DFT results

hexagonal diamond Si (space group P6₃/mmc) by r2SCAN → specific heat c at T = 300 K 0.707 J g⁻¹ K⁻¹
Al₇BN₈ (space group Cm) by r2SCAN → specific heat c at T = 300 K 0.757 J g⁻¹ K⁻¹
tetragonal YOF (space group P4/nmm) by r2SCAN → specific heat c at T = 300 K 0.513 J g⁻¹ K⁻¹
orthorhombic TiY₂O₅ by r2SCAN → specific heat c at T = 300 K 0.509 J g⁻¹ K⁻¹